First-principles data

compound; symmetry; case; expt.; functional; remark; result
Na2CdO2; I41/acd; -; -; DFT-r2SCAN; -; formation energy -0.97 eV/atom
Bi2Hg5Si4F36; P-3; -; -; DFT-r2SCAN; -; "electronic permittivity 2.48; lowest optical vibration at Γ 17 cm⁻¹; highest vibration at Γ, with the longitudinal shift 825 cm⁻¹"
Sc2Ti3CN4; R-3m; -; -; anisotropic Eliashberg theory in PBEsol; -; superconducting temperature by anisotropic Eliashberg theory 0.4 K
Y2NbRu3; Cmmm; -; -; isotropic Eliashberg theory in PBEsol; -; superconducting temperature by isotropic Eliashberg theory 0.0 K
zinc blende boron arsenide; -; (001) biaxial strain, ε = +0.75%; unstrained BAs (zincblende, F-43m): Debye temperature = 800 K; DFT-PBEsol; -; "longitudinal speed of sound in a polycrystal 7.642 km/s; transverse speed of sound in a polycrystal 4.943 km/s; elastic Debye temperature 674.7 K"
Li2AlMoO4; P2/c; -; -; r2SCAN+U; -; volume 9.1 Å³/atom
cadmium silicon phosphide chalcopyrite; -; -; density = 3.97 g/cm³ (298 K, pycnometry); r2SCAN+rVV10; -; "density 3.99 g/cm³; energy above competing phases -121 meV/atom; cohesive energy 3.59 eV/atom"
Gd2Si2Te; R-3m; -; -; DFT-r2SCAN; -; volume 23.7 Å³/atom
YAgTe2; Pnma; -; -; DFT-r2SCAN; -; magnetic moment 0.00 μB/atom
CeCo2Be2; I4/mmm; -; -; DFT-PBE; -; magnetic moment 0.00 μB/atom
SrCrTeO6; C2/c; -; -; r2SCAN+U+rVV10; -; "density 4.99 g/cm³; energy above competing phases 17 meV/atom"
CaGaSnH; P3m1; -; -; r2SCAN with spin-orbit coupling; -; inversion energy by r2SCAN (negative if inverted) 1.08 eV
Rb2Fe3U2O10; P1; -; -; DFT-PBEsol; -; "density 6.64 g/cm³; states at Fermi level 0.84 per eV per atom"
KRuAs; P4/nmm; -; -; phonons alone in PBEsol, at 300 K; -; mean free path of electrons at 300 K 12.1 nm
zinc-blende SiC(111) with CN bound to its C face (strain −1%); -; -; -; VASP (PBE); counted from the hydrogen-terminated face; added surface stress -2.96 N/m
CaIn; Pm-3m; -; -; DFT-r2SCAN; -; "width of the hyperbolic range of photon energy 0.00 eV; redness a* 10; yellowness b* 2; least plasma energy over polarisations 6.38 eV; share of sunlight that a flat surface absorbs 33 %; plasmonic quality −ε1/ε2 at 555 nm 1.00"